Simulation summary

Calculations on TaFeAl2 (Pmm2) with DFT (r2SCAN) yield a unit cell volume of 1145 Å³ and a number of atoms in the cell of 80.
Calculations on TiScC₂ (R3̄m) with DFT-PBE yield a unit cell volume (hexagonal axes) of 136.3 Å³ and a number of formula units Z of 3.
Calculations on Sc₄As₃Te (Cmmm) with DFT (r2SCAN) yield a unit cell volume of 346.7 Å³ and a number of formula units Z of 2.
With MACE-MPA-0 (machine-learned potential), we obtain for CaMg₃ (Fm3̄m) a unit cell volume (Z = 4) of 412.6 Å³.